DFT results

Formula  Space group  Functional  Ratio of the lowest phonon gap's upper edge to its lower (1 if there is no gap) by a learned potential  Zero-point energy by a learned potential [meV per atom]  Vibrational entropy at 298 K by a learned potential [J/(mol K)]
TbTiTaN4  Pnma  PET-OMat, harmonic, on a structure that the potential relaxed and DFT didn't  1  67.4  139.3